Simulation summary

Formula  Space group  Theory  Result
RbLiCd$_2$Cl$_6$  No. 15  r2SCAN+rVV10  field gradient Vzz (Rb) -3.72 ×10²¹ V/m²; field gradient's asymmetry (Rb) 0.83; quadrupole coupling size (Rb) 12.0 MHz; highest NQR line (Rb) 6.66 MHz; field gradient Vzz (Li) -0.048 ×10²¹ V/m²; field gradient's asymmetry (Li) 0.61
NaTlReF$_6$  No. 163  DFT (r2SCAN)  field gradient Vzz (Na) 0.63 ×10²¹ V/m²; field gradient's asymmetry (Na) 0.00; quadrupole coupling size (Na) 1.59 MHz; highest NQR line (Na) 0.793 MHz; field gradient Vzz (Tl) -3.78 ×10²¹ V/m²; field gradient's asymmetry (Tl) 0.00
Fr3CrH6  Fm-3m  DFT (r2SCAN)  field gradient Vzz (Cr) 0.00 ×10²¹ V/m²; field gradient Vzz (H) 0.71 ×10²¹ V/m²; field gradient's asymmetry (H) 0.00; quadrupole coupling size (H) 0.049 MHz; highest NQR line (H) 0.037 MHz
Li$_3$Co(CO$_3$)(PO$_4$)  No. 11  r2SCAN+U  field gradient Vzz (Co) -9.27 ×10²¹ V/m²; field gradient's asymmetry (Co) 0.58; quadrupole coupling size (Co) 94.2 MHz; highest NQR line (Co) 19.5 MHz; field gradient Vzz (C) 3.09 ×10²¹ V/m²; field gradient's asymmetry (C) 0.08